Calculated properties

Fe17Ho2C3 (space group R-3m, no. 166)
functional: r²SCAN
remark: 4f moments left out
net magnetic moment: 41.83 μB per formula unit

RbKMn2F6 (space group I-42m)
functional: r²SCAN
remark: not the ground state
net magnetic moment: 10.0 μB per formula unit

Ir4Os2CoRe (space group P4/nmm, no. 129)
functional: r²SCAN
net magnetic moment: 0.00 μB per formula unit

AgNi4Nd (space group F-43m, no. 216)
functional: PBEsol+U
remark: another spin order may be lower
net magnetic moment: 2.83 μB per formula unit

GaCo5C2 (space group Immm, no. 71)
functional: r²SCAN
remark: not the ground state; doubtful: it relaxed to a cell whose proportions differ from the given one's by over 8%
net magnetic moment: 3.98 μB per formula unit

Ag2Br3Cl (space group Pm)
functional: r²SCAN+rVV10
net magnetic moment: 0.00 μB per formula unit

Mn2Na3RbF12 (space group P-4m2, no. 115)
functional: r²SCAN
remark: another spin order may be lower
net magnetic moment: 6.01 μB per formula unit

Rh12Ho2As7 (space group P-3, no. 147)
functional: r²SCAN
remark: 4f moments left out
net magnetic moment: 0.00 μB per formula unit

Mn2Sm (space group Cmcm, no. 63)
functional: r²SCAN
remark: 4f moments left out
net magnetic moment: 0.00 μB per formula unit

Al3GaLa2 (space group R-3m, no. 166)
functional: r²SCAN
net magnetic moment: 0.00 μB per formula unit

Ni2As (space group Cmc21, no. 36)
functional: r²SCAN
net magnetic moment: 0.00 μB per formula unit

Bi2RuKO6 (space group R3, no. 146)
functional: HSE06
remark: another spin order may be lower
net magnetic moment: 3.0 μB per formula unit